Computed values

According to PET-OMAD-S (machine-learned potential), Cd2AuAg (space group No. 225) has a conventional cell volume of 290.3 Å³ and a number of formula units Z of 4.
According to r2SCAN meta-GGA, NbMnPd6 (space group P4/mmm) has a volume of the conventional unit cell of 121.3 Å³ and a number of formula units Z of 1.
At the r2SCAN+rVV10 level, CaPbMgSnTe4 (space group No. 47) shows a cell volume V (8 atoms) of 250.2 Å³.
At the WC level, Ga2Sn2Bi (space group No. 139) shows a volume of the conventional unit cell (Z = 2) of 252.1 Å³.
According to HSE06 hybrid DFT, MgHg2Zn3O6 (space group P3m1) has a unit cell volume (Z = 1) of 162.3 Å³.
According to r2SCAN meta-GGA, In2Ga2Al3P7 (space group R3m) has a cell volume V (hexagonal axes) of 919.7 Å³, a number of formula units Z of 3 and a volume per atom of 21.90 Å³.
According to r2SCAN meta-GGA, LiFe2Cr3O8 (space group R-3m) has a volume of the unit cell (hexagonal axes) of 419.2 Å³ and a number of formula units Z of 3.
At the SevenNet-l3i5 (machine-learned potential) level, ZrSiO4 (space group I-4m2) shows a conventional cell volume (12 atoms) of 142.2 Å³ and a volume per atom of 11.85 Å³.
According to r2SCAN meta-GGA, NaCa5Nb6O19 (space group No. 4) has a unit cell volume (Z = 2) of 792.4 Å³ and a volume per atom of 12.78 Å³.
According to r2SCAN meta-GGA, SrYAgSe3 (space group No. 63) has a conventional cell volume (Z = 4) of 619.3 Å³.
According to GGA-PBEsol, chalcopyrite ZnSiP2 (space group No. 122) has a cell volume of 299.7 Å³ and a number of atoms in the cell of 16.
According to SevenNet-0 (machine-learned potential), SbHF2 (space group No. 123) has a volume of the unit cell (Z = 1) of 83.59 Å³ and a volume per atom of 20.90 Å³.
At the r2SCAN+rVV10 level, Tl2HgO2 (space group C2/m) shows a unit cell volume of 215.1 Å³, a number of atoms in the cell of 10 and a volume per atom of 21.51 Å³.
At the GGA-PBEsol level, Sn2GePb (space group No. 156) shows a unit cell volume (Z = 2) of 263.5 Å³.
According to SG4, Nb5Mo (space group No. 65) has a unit-cell volume of 205.0 Å³ and a number of atoms in the cell of 12.
According to PET-OMat-S (machine-learned potential), NbSiP (space group No. 129) has a cell volume V (Z = 2) of 92.03 Å³ and a volume per atom of 15.34 Å³.
According to r2SCAN meta-GGA, PbBr2 (space group No. 225) has a conventional cell volume (12 atoms) of 400.2 Å³.
At the BEEF-vdW level, Ta5Ru (space group No. 12) shows a unit cell volume (Z = 2) of 209.6 Å³.
According to GGA-PBEsol, La3AuGa2 (space group No. 123) has a volume of the unit cell of 152.9 Å³ and a number of formula units Z of 1.
According to r2SCAN meta-GGA, PtTiTe4 (space group No. 10) has a unit cell volume (Z = 1) of 173.6 Å³.
According to r2SCAN meta-GGA, Zr7CN8 (space group C2/m) has a volume of the conventional unit cell (32 atoms) of 434.2 Å³ and a volume per atom of 13.57 Å³.
According to r2SCAN meta-GGA, Na3TmHg2Pb2 (space group No. 166) has a volume of the conventional unit cell (hexagonal axes) of 618.2 Å³, a number of atoms in the cell of 24 and a volume per atom of 25.76 Å³.
At the r2SCAN meta-GGA level, Ga3AlP4 (space group No. 160) shows a conventional cell volume (hexagonal axes) of 486.9 Å³ and a number of atoms in the cell of 24.
At the r2SCAN meta-GGA level, kagome Fe3Sn2 shows a volume of the unit cell (hexagonal axes, 30 atoms) of 492.6 Å³.
According to HSE06 hybrid DFT, SrRhO6I (space group No. 149) has a conventional cell volume (Z = 1) of 125.5 Å³.
At the r2SCAN+U level, BaSrMnWO6 (space group No. 216) shows a cell volume V (40 atoms) of 539.6 Å³.
At the GGA-PBEsol level, vacancy-ordered double perovskite Cs2SnBr6 shows a volume of the conventional unit cell of 1262 Å³ and a number of atoms in the cell of 36.
According to r2SCAN+rVV10, Sr2CuO3 (space group No. 71) has a unit-cell volume of 171.1 Å³, a number of formula units Z of 2 and a volume per atom of 14.26 Å³.
At the rigid-ion Morse (force field) level, Mg3ZnSi2O8 (space group No. 26) shows a cell volume V of 293.5 Å³, a number of atoms in the cell of 28 and a volume per atom of 10.48 Å³.
According to SCAN, MgB4 (space group No. 62) has a cell volume V of 176.2 Å³ and a number of atoms in the cell of 20.
According to SCAN+rVV10, K2Li2TiTe4 (space group No. 21) has a unit cell volume (Z = 2) of 583.5 Å³.
At the r2SCAN+rVV10 level, AuGa (space group No. 62) shows a unit cell volume of 139.4 Å³ and a number of atoms in the cell of 8.